Computed values

| Crystal | Symmetry | Functional | Remark | Result |
|---|---|---|---|---|
| Pd2Ga2Cd | P-3m1 | r²SCAN | - | cell volume V 87.93 Å³; number of atoms in the cell 5 |
| PtSeTe | P3m1, #156 | PET-OMat-S (machine-learned potential) | - | cell volume V 70.69 Å³; number of atoms in the cell 3 |
| Sc3SnP2 | P63/mmc | PBEsol | - | cell volume V (Z = 2) 241.2 Å³ |
| Sr$_{2}$RhCdN | P4/mmm, #123 | SevenNet-l3i5 (machine-learned potential) | - | cell volume V 118.5 Å³; number of atoms in the cell 5; volume per atom 23.70 Å³ |
| TePBr | P3m1, #156 | HSE06+D3(BJ) | - | cell volume V (3 atoms) 74.47 Å³ |
| HfRh$_{2}$Pt | P4/mmm, #123 | r²SCAN | - | cell volume V (4 atoms) 61.20 Å³; volume per atom 15.30 Å³ |
| ScGaHfO$_{5}$ | P$\bar{1}$, #2 | r²SCAN | - | cell volume V 401.9 Å³; number of formula units Z 4; volume per atom 12.56 Å³ |
| IrSeF | R3m | PET-MAD-S 1.6+D3(BJ) (machine-learned potential) | - | cell volume V (hexagonal axes, 9 atoms) 156.1 Å³; volume per atom 17.34 Å³ |
| HfZrS$_{4}$ | P$\bar{4}$m2, #115 | LDA | - | cell volume V 116.8 Å³; number of formula units Z 1 |
| K3La2V3O12 | Ia-3d | r²SCAN | - | cell volume V (Z = 8) 2584 Å³; volume per atom 16.15 Å³ |
| Ir$_{5}$Au | P2/m, #10 | PET-OMat-S (machine-learned potential) | - | cell volume V 90.25 Å³; number of formula units Z 1 |
| Cs2TlMnF6 | R-3m | PBE+U | - | cell volume V (hexagonal axes) 1439 Å³; number of formula units Z 6; volume per atom 23.99 Å³ |
| PtB | C2/m, #12 | OFR2 | - | cell volume V 92.74 Å³; number of formula units Z 4 |
| ordered Sc$_{0.5}$Al$_{0.5}$Ti$_{2}$N | P$\bar{6}$m2, #187 | MACE-MPA-0 (machine-learned potential) | - | cell volume V (8 atoms) 113.4 Å³ |
| kyanite-type Al$_{2}$GeO$_{5}$ | - | r²SCAN | - | cell volume V (32 atoms) 309.8 Å³; volume per atom 9.680 Å³ |
| HfGeO$_{4}$ | Pmn2$_{1}$, #31 | PET-OMat-S (machine-learned potential) | - | cell volume V (Z = 2) 134.7 Å³ |
| K$_{2}$As$_{2}$SnS$_{6}$ | P$\bar{3}$, #147 | SevenNet-0 (machine-learned potential) | doubtful | cell volume V (11 atoms) 301.2 Å³; volume per atom 27.38 Å³ |
| KN$_{3}$ | P4/mmm, #123 | r²SCAN | - | cell volume V 68.88 Å³; number of atoms in the cell 4; volume per atom 17.22 Å³ |
| Hf$_{4}$Zr$_{4}$Mo$_{3}$WIr$_{4}$ | P$\bar{4}$3m, #215 | r2SCAN+SOC | - | cell volume V 283.1 Å³; number of formula units Z 1 |
| BaPtSn$_{2}$ | R$\bar{3}$m, #166 | HSE06 | - | cell volume V (hexagonal axes) 340.9 Å³; number of formula units Z 3 |
| Ca$_{2}$CoFeO$_{5}$ | Pmc2$_{1}$, #26 | r²SCAN | - | cell volume V 223.6 Å³; number of formula units Z 2; volume per atom 12.42 Å³ |
| Ge$_{5}$Si$_{7}$ | Cm, #8 | PBEsol | - | cell volume V (24 atoms) 509.2 Å³ |
| ScP$_{2}$ | P6/mmm, #191 | PBE | - | cell volume V (3 atoms) 50.30 Å³ |
| Ti$_{2}$Cr$_{2}$GaC$_{3}$ | P6$_{3}$/mmc, #194 | r²SCAN | - | cell volume V (16 atoms) 176.8 Å³ |